First-principles data

trigonal Ca9In3O2 (P-3m1), Ge on the In site (site 2 of 2), 1 of 6 replaced | DFT-r2SCAN | DOS within ~0.4 eV of E_F: 0.595 states/eV per atom
orthorhombic Pt5NiCu6 (Immm), neutral vacant Pt site (site 3 of 3), supercell of 36 atoms | DFT-PBEsol | DOS within ~0.4 eV of E_F: 1.181 states/eV per atom
Mg4IrPdIn2 (P-6m2), neutral Ir vacancy, 32-atom cell | SG4 | DOS within ~0.4 eV of E_F: 0.421 states/eV per atom
L1₂-ordered Pt3Ag, vanadium on the Ag site, 1 of 8 replaced | HISS | DOS within ~0.4 eV of E_F: 0.644 states/eV per atom
hexagonal Zr5Sn3P (P6_3/mcm), Pb on the Sn site, 1 of 12 replaced | BEEF-vdW | DOS within ~0.4 eV of E_F: 0.540 states/eV per atom
CuCN2 (Cmcm) | DFT-r2SCAN (remark: doubtful) | DOS within ~0.4 eV of E_F: 0.307 states/eV per atom
tetragonal MnNiN2 (I-42d) | rev-vdW-DF2 | DOS within ~0.4 eV of E_F: 0.712 states/eV per atom
cubic MnIn12 (Im-3), external pressure of 2 GPa | DFT (LDA) | DOS within ~0.4 eV of E_F: 0.526 states/eV per atom | spin polarisation of the electronic states near the Fermi level: -19.08 % | maximum local spin moment: 3.310 μB
ScAgCuAl (F-43m) | OFR2 | DOS within ~0.4 eV of E_F: 0.402 states/eV per atom
rhombohedral Zr8C5N3 (R-3m) | DFT-HSE06 | DOS within ~0.4 eV of E_F: 0.188 states/eV per atom
orthorhombic Ag3TeSe4 (Cmmm), under uniaxial strain of -0.5% in the [001] direction | DFT-r2SCAN (remark: doubtful) | DOS within ~0.4 eV of E_F: 0.440 states/eV per atom
tetragonal La2Pd4As3P (P-4m2), neutral As-on-Pd antisite defect (site 2 of 3), supercell of 40 atoms | DFT-HSE06 | DOS within ~0.4 eV of E_F: 0.265 states/eV per atom